Simulation summary

Within r2SCAN+rVV10, AsKSe3Zn [P2_1/m] is found to have an electric field gradient V_zz at K of -0.89 ×10²¹ V/m², a η_Q(K) of 0.01, a K quadrupolar coupling magnitude of 1.29 MHz, a highest-frequency K NQR line of 0.646 MHz, an electric field gradient V_zz at Zn of 1.17 ×10²¹ V/m² and a η_Q(Zn) of 0.59.
Within LDA, C4CrSiTi2 [P3m1] (at the lattice parameters of Ti2SiMoC4) is found to have a N(E) within ~0.2 eV of E_F of 0.302 states/eV per atom, a spin polarization ratio near the Fermi energy of -3.62 % and a highest spin moment of any atom of 1.576 Bohr magnetons.
Within r2SCAN+rVV10, rhombohedral LiPb(11-20) on a hexagonal LiPd(10-10) substrate is found to have a shortest interfacial contact distance of 2.68 Å and a ΔΦ (LiPb relative to LiPd) of -0.75 eV.
Within r²SCAN, the (110) surface of antiperovskite Mn3SnN [Pm-3m] (ending in MnSnN over 2 Mn) is found to have a work function of 4.36 eV.